Calculated properties

formula & space group & case & theory & remark & result \\
\hline
Cs2AgBaBr5 & Cmc21 & - & r2SCAN+rVV10 & - & Br 4p orbital occupancy per atom 5.7; centre of gravity of the occupied Br 4p states with respect to the top of the valence band -1.68 eV \\
Ca12Co7FeO24 & P2, No. 3 & - & r2SCAN+U & - & average electron effective mass 35.00 m_0 \\
LuTe3 & Cmcm & - & r2SCAN+rVV10 & - & cell volume per atom 29.1 Å3/atom \\
YScPt2Ga2 & P-3m1, No. 164 & - & r2SCAN meta-GGA & - & C_abs/V of a small sphere in water (400–700 nm) 18 μm²/μm³; C_abs/V of a small sphere in water (700–1350 nm) 8.3 μm²/μm³ \\
Sc3Au2Sn & Cmmm, No. 65 & - & r2SCAN meta-GGA & - & maximum ρλ over the transport axes 16.5 ×10⁻¹⁶ Ω m² \\
AgMoF6 & P-1, No. 2 & - & HSE06 hybrid DFT & - & calculated band gap 1.89 eV \\
Gd2Ni2In & Cmmm & (110) surface, ending in half a plane of In over Ni & r2SCAN meta-GGA & - & E_surf 1.49 J/m² \\
NaBaLaBr6 & P3, No. 143 & - & r2SCAN meta-GGA & - & min. optical phonon freq. at Γ (imag. as negative) 54.52 1/cm \\
Cs3Mg2Cl7 & I4/mmm & holes & HSE06 with spin–orbit coupling & The holes are so heavy that they may hop rather than move in bands, which the calculation assumes & maximum S²σ/τ at room temperature 17 ×10¹⁰ W/(m K² s); maximum S²σ/τ at 600 K 24 ×10¹⁰ W/(m K² s); maximum S²σ/τ at 900 K 27 ×10¹⁰ W/(m K² s) \\
Sr3Mn2NbO9 & P-3m1, No. 164 & - & r2SCAN+U shifted to the HSE06 gap & - & ordinary refractive index at 589 nm 3.21; index of refraction along c at a wavelength of 589 nm 3.08 \\
phenacite-type germanium nitride & - & - & r2SCAN meta-GGA & - & combined compliance S11 + S12 (0 K) 2.31 1/TPa; elastic compliance S13 at 0 K -0.51 1/TPa; elastic compliance S33 at 0 K 2.56 1/TPa \\
C2/m Hf2Te(100) on I41/amd CaCrO4(101) & - & - & r2SCAN+rVV10 with HSE06 band edges & this method failed a lab check: a barrier's change between two metals on one substrate & n-type Schottky barrier height 0.23 eV; p-type Schottky barrier height 3.33 eV \\
Gd3VO5(OH)3 & P21/m, No. 11 & - & r2SCAN+U & - & Vzz at the V nucleus 11.5 ×10²¹ V/m²; asymmetry parameter of the electric field gradient at V 0.06; V quadrupolar coupling magnitude 14.5 MHz; V NQR frequency ν_NQR (highest line) 3.11 MHz \\
AlGa2P2Sb & Cm, No. 8 & - & AM05 & - & average electron effective mass 0.23 m_0 \\
GaAl4P5 & I-4m2, No. 119 & - & SCAN0 & - & calculated band gap 3.09 eV \\
Ca2CdTe3 & Immm, No. 71 & - & WC & - & hole effective mass mh* harmonically averaged over directions 0.317 m_0 \\